Calculated properties

When orthorhombic Pt2ZnIn2 (space group Immm, no. 71) is calculated with DFT-r2SCAN, the energy above the convex hull is 60 meV/atom, the cohesive energy (E_coh) is 4.08 eV per atom, the D(E_F) is 0.30 per eV per atom, the unrenormalized Sommerfeld coefficient γ_0 is 3.60 mJ/(mol K²), the mass density is 12.46 g/cm3 and the formation energy per atom including spin-orbit coupling is -0.531 eV per atom.

We ran r2SCAN+rVV10 on trigonal Cs3CuCd2Cl9 (space group P-3m1, no. 164) and found that its energy above the convex hull is 25 meV/atom, its cohesive energy (E_coh) is 3.11 eV per atom, its D(E_F) is 0.16 per eV per atom, its unrenormalized Sommerfeld coefficient γ_0 is 5.5 mJ/(mol K²) and its mass density is 4.18 g/cm3.

We ran DFT-r2SCAN on tetragonal Sr2CaSi2 (space group P4/mbm, no. 127) and found that its energy above the convex hull is 92 meV/atom, its cohesive energy (E_coh) is 3.46 eV per atom, its D(E_F) is 0.67 per eV per atom, its unrenormalized Sommerfeld coefficient γ_0 is 7.85 mJ/(mol K²) and its mass density is 3.01 g/cm3.

When orthorhombic NbCoAl (space group Amm2, no. 38) is calculated with DFT-r2SCAN, the energy above the convex hull is 112 meV/atom, the cohesive energy (E_coh) is 5.25 eV per atom, the D(E_F) is 0.78 per eV per atom, the unrenormalized Sommerfeld coefficient γ_0 is 5.52 mJ/(mol K²) and the mass density is 7.05 g/cm3.

When orthorhombic PdZn2Al6 (space group Immm, no. 71) is calculated with DFT-r2SCAN, the energy above the convex hull is 0.0 meV/atom, the cohesive energy (E_coh) is 3.41 eV per atom, the D(E_F) is 0.26 per eV per atom, the unrenormalized Sommerfeld coefficient γ_0 is 5.40 mJ/(mol K²) and the mass density is 4.30 g/cm3.

We ran DFT-r2SCAN on tetragonal Sr2Au4AlGe3 (space group P-4m2, no. 115) and found that its energy above the convex hull is 16 meV/atom, its cohesive energy (E_coh) is 3.82 eV per atom, its D(E_F) is 0.36 per eV per atom, its unrenormalized Sommerfeld coefficient γ_0 is 8.6 mJ/(mol K²), its mass density is 9.42 g/cm3 and its formation energy per atom including spin-orbit coupling is -0.587 eV per atom.

When tetragonal Ti2NbGe (space group P4/mmm, no. 123) is calculated with DFT-r2SCAN, the energy above the convex hull is 93 meV/atom, the cohesive energy (E_coh) is 5.33 eV per atom, the D(E_F) is 0.77 per eV per atom, the unrenormalized Sommerfeld coefficient γ_0 is 7.28 mJ/(mol K²) and the mass density is 6.63 g/cm3.

We ran DFT-r2SCAN on monoclinic Y5TeS4 (space group C2/m, no. 12) and found that its energy above the convex hull is 59 meV/atom, its cohesive energy (E_coh) is 5.55 eV per atom, its D(E_F) is 0.46 per eV per atom, its unrenormalized Sommerfeld coefficient γ_0 is 10.7 mJ/(mol K²), its mass density is 5.13 g/cm3 and its formation energy per atom including spin-orbit coupling is -2.075 eV per atom.